{"formula": "Ba3V2O8", "sg": "R-3m", "case": "neutral O vacancy", "xc": "r2SCAN", "change in net magnetic moment per vacancy [Bohr magnetons]": 0.00}
{"formula": "Cr2ScLiO8", "sg": "C2/m", "case": "neutral point defect V(O)", "xc": "r²SCAN+U", "change in net magnetic moment per vacancy [Bohr magnetons]": 2}
{"formula": "NbYN2", "sg": "P63/mmc", "case": "neutral point defect V(N)", "xc": "r2SCAN", "change in net magnetic moment per vacancy [Bohr magnetons]": 1.01}
{"formula": "Tl4V2O7", "sg": "P-3m1", "case": "neutral V vacancy", "xc": "r2SCAN", "change in net magnetic moment per vacancy [Bohr magnetons]": 1}
{"formula": "Co7Fe9", "sg": "Pm-3m", "case": "neutral point defect V(Co)", "xc": "r2SCAN", "change in net magnetic moment per vacancy [Bohr magnetons]": -2.49}
{"formula": "La2GaP", "sg": "Cmcm", "case": "neutral Ga vacancy", "xc": "r2SCAN", "change in net magnetic moment per vacancy [Bohr magnetons]": 0.00}
{"formula": "Nb2BN", "sg": "Cmcm", "case": "neutral point defect V(N)", "xc": "r2SCAN", "change in net magnetic moment per vacancy [Bohr magnetons]": 0.00}
{"formula": "TiSi6B4H16F24", "sg": "C2", "case": "neutral point defect V(B)", "xc": "r²SCAN+rVV10", "change in net magnetic moment per vacancy [Bohr magnetons]": 1}